Nb<sub>2</sub>Si [Pnma, no. 62] / r2SCAN / modulus of rigidity: 112 GPa / Young modulus: 283 GPa
La<sub>2</sub>PdPt<sub>3</sub>Si<sub>4</sub> [P-4m2, no. 115] / r2SCAN / modulus of rigidity: 60.5 GPa / Young modulus: 160 GPa / Poisson's ratio ν: 0.32 / density: 9.82 g/cc / incompressibility K: 148 GPa / universal anisotropy index A^U: 0.58
NbAuAl<sub>2</sub> [P4/mmm, no. 123] / r2SCAN / modulus of rigidity: 47 GPa / Young modulus: 128 GPa
LaRh<sub>2</sub>GaSi [I4mm, no. 107] / r2SCAN / modulus of rigidity: 70.0 GPa / Young modulus: 176 GPa / Poisson's ratio ν: 0.26 / density: 8.05 g/cc / incompressibility K: 119 GPa / universal anisotropy index A^U: 0.31